First-principles data

rhombohedral WMoO₆ [R3m, rhombohedral]; N12; unit cell volume (hexagonal axes): 333.6 Å³; number of atoms in the cell: 24
monoclinic MnCo₄In₁₁ [P2/m, monoclinic]; DFT (r2SCAN); unit cell volume (Z = 1): 321.8 Å³
tetragonal Ba₂ZnAg₃Sn₄ [P-4m2, tetragonal]; PET-OMat-S (machine-learned potential); unit cell volume (10 atoms): 272.9 Å³
hexagonal TmRh₃B₂ [P6/mmm, hexagonal]; DFT (r2SCAN); unit cell volume (Z = 1): 77.34 Å³; volume per atom: 12.89 Å³
Mg2Co2In [P4/mbm]; DFT (r2SCAN); unit cell volume (10 atoms): 168.8 Å³
monoclinic CsKNa₃H₅ [Cm, monoclinic]; DFT-PBEsol; unit cell volume: 390.7 Å³; number of formula units Z: 2
fluorite-type SnO2 [Fm-3m]; MS-PBEl; unit cell volume (Z = 4): 132.9 Å³
orthorhombic YIrSi [Pnma, orthorhombic]; DFT (r2SCAN); unit cell volume: 214.9 Å³; number of atoms in the cell: 12
cubic AgWO₃ [Pm-3m, cubic]; PET-OMat-S (machine-learned potential); unit cell volume (5 atoms): 63.53 Å³; volume per atom: 12.71 Å³
tetragonal Yb₇Pb₃O₂ [I4/mmm, tetragonal]; DFT (r2SCAN); unit cell volume (24 atoms): 583.9 Å³; volume per atom: 24.33 Å³
tetragonal LaAg₂Si₂ [I4/mmm, tetragonal]; DFT (r2SCAN); unit cell volume: 197.7 Å³; number of atoms in the cell: 10
monoclinic Pb₂HgS₂I₂ [C2/m, monoclinic]; SCAN+rVV10; unit cell volume: 450.2 Å³; number of formula units Z: 2
Mg2SnSe4 [I-42m]; MS-PBEl; unit cell volume: 422.4 Å³; number of atoms in the cell: 14
Pd4Al [P213]; EAM (force field); unit cell volume: 307.1 Å³; number of formula units Z: 4; volume per atom: 15.35 Å³
TiAl5 [R-3c]; DFT-PBEsol; unit cell volume (hexagonal axes): 575.2 Å³; number of formula units Z: 6
tetragonal BaIr₂GeAs [I4mm, tetragonal]; DFT (r2SCAN); unit cell volume: 217.3 Å³; number of atoms in the cell: 10; volume per atom: 21.73 Å³
tetragonal V₅MoSi₂ [P4₂/mcm, tetragonal]; DFT-PBE; unit cell volume: 212.8 Å³; number of atoms in the cell: 16
monoclinic Ra₃CuBeO₅ [P2₁/m, monoclinic]; DFT (r2SCAN); unit cell volume: 385.0 Å³; number of atoms in the cell: 20; volume per atom: 19.25 Å³
rhombohedral Fe₄Rh [R-3m, rhombohedral]; DFT (r2SCAN); unit cell volume (hexagonal axes, 15 atoms): 186.6 Å³
CdSe [P42/mnm]; PET-MAD-S 1.6 (machine-learned potential); unit cell volume (Z = 4): 242.5 Å³; volume per atom: 30.32 Å³
trigonal Si₄Ge₃C [P3m1, trigonal]; GFN1-xTB (tight binding); unit cell volume (Z = 1): 159.9 Å³
rhombohedral K₃PaPu₃Se₈ [R-3m, rhombohedral]; r²SCAN+rVV10; unit cell volume (hexagonal axes, 45 atoms): 1433 Å³
orthorhombic osmium diboride [Pmmn, orthorhombic]; DFT-PBE; unit cell volume (Z = 2): 55.63 Å³
trigonal Th₄Si₃Te₂ [P-3m1, trigonal]; DFT (r2SCAN); unit cell volume (18 atoms): 493.7 Å³
Cs3TlCl6 [Fm-3m]; DFT-PBE; unit cell volume (Z = 4): 1625 Å³
tetragonal Pb₃Sn₂ZnS₆ [P4mm, tetragonal]; DFT (r2SCAN); unit cell volume: 299.4 Å³; number of atoms in the cell: 12
cubic Ga₄As₃Bi [P-43m, cubic]; DFT-PBEsol; unit cell volume (Z = 1): 200.2 Å³
tetragonal chromium tantalate (CrTaO₄) [I4₁md, tetragonal]; PET-OMat-S (machine-learned potential); unit cell volume (24 atoms): 271.5 Å³; volume per atom: 11.31 Å³
orthorhombic Ca₃RhC₄ [Immm, orthorhombic]; DFT (r2SCAN); unit cell volume: 232.6 Å³; number of formula units Z: 2
trigonal Cs₂RuF₆ [P-3m1, trigonal]; DFT-PBEsol; unit cell volume (9 atoms): 165.8 Å³; volume per atom: 18.42 Å³
monoclinic Pb₂SiC [Cm, monoclinic]; DFT-PBEsol; unit cell volume: 339.0 Å³; number of formula units Z: 4
CuSnF6 [P-31c]; r²SCAN+rVV10; unit cell volume (16 atoms): 197.5 Å³; volume per atom: 12.35 Å³